{"compound": "Ca3Pd2H7", "space_group": "I4/mmm, #139", "method": "PBEsol, from the Fermi surface", "direction-averaged plasma frequency [eV]": 4.01}
{"compound": "Ta6NbAl", "space_group": "Pmm2", "method": "r2SCAN, from the Fermi surface", "direction-averaged plasma frequency [eV]": 2.76}
{"compound": "Ti3Ni16Ru4P6", "space_group": "Cm", "method": "r2SCAN, from the Fermi surface", "direction-averaged plasma frequency [eV]": 1.06}
{"compound": "NaHf2S4", "space_group": "P2/m, #10", "method": "r2SCAN+rVV10, from the Fermi surface", "direction-averaged plasma frequency [eV]": 3.26}
{"compound": "Li2PtGa", "space_group": "F-43m, #216", "method": "r2SCAN, from the Fermi surface", "direction-averaged plasma frequency [eV]": 7.58}
{"compound": "CsPd5BiS2", "space_group": "P4/mmm", "method": "r2SCAN+rVV10, from the Fermi surface", "direction-averaged plasma frequency [eV]": 3.68}
{"compound": "NbCrGe", "space_group": "P-62m, #189", "method": "PBE, from the Fermi surface", "direction-averaged plasma frequency [eV]": 1.76}
{"compound": "Ca2Ni2CN", "space_group": "P4/mmm, #123", "method": "r2SCAN+rVV10, from the Fermi surface", "direction-averaged plasma frequency [eV]": 4.94}